Simulation summary

CdZn4S5 (P3m1); r²SCAN; mean on site force constant (Cd): 119 N/m; mean on site force constant (Zn): 105 N/m; mean on site force constant (S): 145 N/m
Fd-3m LaPt2(111)/P-3m1 BaMg2Bi2(0001) stack; r²SCAN+rVV10 with HSE06 band edges (remark: this method failed a lab check: a barrier's change between two metals on one substrate); electron barrier: 0.55 eV
Cu2Ag5Zn4 (C2/m, no. 12); r²SCAN; unscreened plasma energy of free electrons: 7.78 eV; least unscreened plasma energy over polarisations: 7.70 eV; plasmonic quality −ε1/ε2 at 633 nm: 2.2; sunlight absorbed by an opaque piece: 18 %; daylight through a 10 nm film: 36 %; width of hyperbolic range: 0.00 eV
Pd5BiSe2 (I4/mmm, no. 139); r²SCAN+rVV10; mean interband ε2 from 800 to 2500 nm: 18
ZrIn2Al (I4/mmm, no. 139), (100) surface, t_film = 6.2 Å; HSE; theoretical band gap: 0.0 eV
KSmTe2 (R-3m, no. 166); r²SCAN+rVV10 (remark: 4f levels left out); energy above hull: 0.0 meV/atom; density: 5.12 g/cm³; formation energy with spin-orbit coupling: -1.659 eV/atom
interface between crystalline TaZn and Al2O3, with 4.5 O/nm² at the interface; r²SCAN (remark: a learned potential made the glass); work function of the parted electrode: 5.002 eV; unrelaxed work of separation: 2.620 J/m²
Sr2La2CoFeO8 (Pm); r²SCAN+U; theoretical least direct gap: 0.51 eV